First-principles data

Formula & Space group & Case & Method & Remark & Effective mass of electrons [mₑ] \\
\hline
monoclinic ordered Cs₀.₅Rb₀.₅CuS & P2₁/m & - & r²SCAN+rVV10 & - & 0.38 \\
cubic Cm₂Sn₂O₇ & Fd3̄m & - & r²SCAN & - & 0.31 \\
monoclinic Cs₂U₂O₇ & C2/m & - & r²SCAN & - & 3.60 \\
trigonal InSnGaF₆ & P3 & - & rVV10 & - & 0.63 \\
trigonal LiTlUBr₆ & P3̄1c & - & r²SCAN+U & - & 17.00 \\
monoclinic ScBrI₂ & C2/m & - & LDA & - & 0.78 \\
tetragonal MnFeTe₂ & P4̄m2 & - & r²SCAN+rVV10 & - & 4.30 \\
monoclinic ordered Cd₀.₇₅Zn₀.₂₅Se₀.₇₅Te₀.₂₅ & Pm & - & EV93 & - & 0.12 \\
C17H11NO & P-1 & - & r²SCAN+rVV10 & - & 3.20 \\
monoclinic ordered In₀.₇₅Al₀.₂₅As₀.₅Sb₀.₂₅P₀.₂₅ & Cm & - & HISS+SOC & - & 0.10 \\
hexagonal SrAs & P6̄m2 & - & r²SCAN+rVV10 & - & 0.17 \\
rhombohedral BaCa₂V₂O₈ & R3̄m & - & r²SCAN & - & 3.00 \\
monoclinic C₆H₈N₂O₃ & C2/c & - & LDA & - & 3.44 \\
rhombohedral Sc₂In₂YN₅ & R3m & - & r²SCAN+D3(BJ)-ATM & - & 0.58 \\
trigonal Mg₂Ga₂Se₃Te₂ & P3̄m1 & - & PBEsol+D3 & - & 0.26 \\
trigonal Al₆Se₅S & P3m1 & biaxially strained by -3% in the (0001) plane & r²SCAN+D3(BJ) & doubtful & 0.52 \\
trigonal Tl₃SrNi₂F₉ & P3̄m1 & - & r²SCAN+U & - & 0.57 \\
tetragonal ordered Ba₀.₂₅Sr₀.₇₅S & P4/mmm & - & r²SCAN+rVV10 & - & 0.45 \\
SnPt3S8 & C2/m & +2.4% biaxial strain in the (100) plane, other dimensions held & r²SCAN+rVV10 & doubtful & 0.44 \\
cubic RbVBr₆ & F4̄3m & - & TASK & doubtful & 2.56 \\
monoclinic LiMnPaO₅ & C2/c & - & r²SCAN+U & - & 2.90 \\
Cs2Li2PaTe4 & C2/m & - & r²SCAN+rVV10 & - & 7.70 \\
monoclinic TaMoS₄ & Pm & - & r²SCAN+rVV10 & - & 1.00 \\
FrRuCl6 & R-3 & - & r²SCAN & not the ground state; doubtful & 1.82 \\